Computed values

Calculations on K2LaC6S2 in P-3m1 with r²SCAN yield a cell volume V (Z = 1) of 198.9 Å³ and a volume per atom of 18.08 Å³.

With LDA, we obtain for Ta2Ru2RhCo3 in No. 12 a unit cell volume (Z = 2) of 205.1 Å³.

Calculations on TiVMoRu in No. 216 with optB88-vdW yield a unit cell volume of 231.2 Å³ and a number of atoms in the cell of 16.

With PET-OMAD-S (machine-learned potential), we obtain for KLiH2S2 in P-4m2 a conventional cell volume (6 atoms) of 117.0 Å³.

Calculations on SrAlSiN3 in No. 4 with GGA-PBEsol yield a unit cell volume (12 atoms) of 146.5 Å³ and a volume per atom of 12.21 Å³.

Calculations on SbSeCl in C2/m with r2SCAN+D3(BJ) yield a unit cell volume (Z = 4) of 330.0 Å³.

With rigid-ion Morse (force field), we obtain for Li2MnO2 in P-3m1 a unit cell volume of 46.63 Å³ and a number of formula units Z of 1.

Calculations on In5As3S3 in No. 8 with r²SCAN yield a conventional cell volume (Z = 2) of 617.5 Å³.

With r²SCAN, we obtain for NbSiCSn in No. 156 a conventional cell volume (8 atoms) of 148.4 Å³.

With PET-OMat-S (machine-learned potential), we obtain for Ge3Si in No. 10 a cell volume V of 183.0 Å³, a number of formula units Z of 2 and a volume per atom of 22.88 Å³.

Calculations on Si2CGe in No. 156 with LDA yield a cell volume (4 atoms) of 59.55 Å³.

With r²SCAN, we obtain for ZrGe3O8 in No. 3 a cell volume (12 atoms) of 119.0 Å³ and a volume per atom of 9.917 Å³.

With SevenNet-l3i5 (machine-learned potential), we obtain for Sr3ZrTi2O9 in P4/mmm a unit cell volume of 197.8 Å³ and a number of atoms in the cell of 15.

Calculations on CsYSe2 in No. 194 with r²SCAN yield a cell volume (8 atoms) of 260.3 Å³ and a volume per atom of 32.54 Å³.

Calculations on NiAs-type PtSn in P63/mmc with r²SCAN yield a unit cell volume of 81.38 Å³, a number of formula units Z of 2 and a volume per atom of 20.35 Å³.

Calculations on Sc3Ti3FeBiSb in No. 190 with SevenNet-0 (machine-learned potential) yield a volume of the unit cell (Z = 2) of 362.5 Å³.

With MACE-MPA-0 (machine-learned potential), we obtain for Nb3Ru2Al7 in No. 69 a conventional cell volume of 756.1 Å³ and a number of formula units Z of 4.

Calculations on La3Co2Al3 in No. 12 with r²SCAN yield a cell volume V (16 atoms) of 356.3 Å³.

Calculations on Ti3Co2Si3 in No. 63 with GGA-PBEsol yield a unit cell volume of 424.2 Å³ and a number of formula units Z of 4.

With GGA-PBE, we obtain for ScAl3N4 in No. 221 a volume of the conventional unit cell of 74.91 Å³ and a number of formula units Z of 1.

Calculations on Ca6Mg23 in No. 225 with r²SCAN yield a unit-cell volume of 3080 Å³, a number of atoms in the cell of 116 and a volume per atom of 26.55 Å³.

Calculations on ZrNbSi2 in No. 26 with PET-OMat-S (machine-learned potential) yield a volume of the unit cell of 132.4 Å³, a number of atoms in the cell of 8 and a volume per atom of 16.56 Å³.

Calculations on CsCl-type CoGa with OFR2 yield a cell volume V of 22.70 Å³ and a number of formula units Z of 1.

Calculations on ZrSnPtTe6 in No. 8 with vdW-DF-C09 yield a unit cell volume (18 atoms) of 521.2 Å³ and a volume per atom of 28.96 Å³.

Calculations on La4Os12Ir3As49 in No. 148 with GGA-PBEsol yield a cell volume V (hexagonal axes, Z = 3) of 3762 Å³.

With GGA-PBE, we obtain for Ba2YGaTe5 in No. 36 a unit cell volume of 1314 Å³ and a number of atoms in the cell of 36.

Calculations on CsLiHgS2 in No. 119 with GGA-PBEsol yield a volume of the conventional unit cell (Z = 2) of 249.3 Å³.

Calculations on PoTeSe4 in No. 10 with PET-MAD-S 1.6+D3(BJ) (machine-learned potential) yield a cell volume (12 atoms) of 341.7 Å³ and a volume per atom of 28.48 Å³.

With GGA-PBEsol, we obtain for In2BPBi2 in No. 119 a cell volume V (Z = 2) of 328.0 Å³.

Calculations on CoPtCu in No. 44 with PET-OMat-S (machine-learned potential) yield a unit-cell volume of 77.80 Å³ and a number of atoms in the cell of 6.

With r²SCAN, we obtain for cerium tetraboride in No. 127 a unit-cell volume (20 atoms) of 210.0 Å³.

With mBEEF, we obtain for Ti5Ir3 in Im-3m a volume of the conventional unit cell of 235.5 Å³, a number of atoms in the cell of 16 and a volume per atom of 14.72 Å³.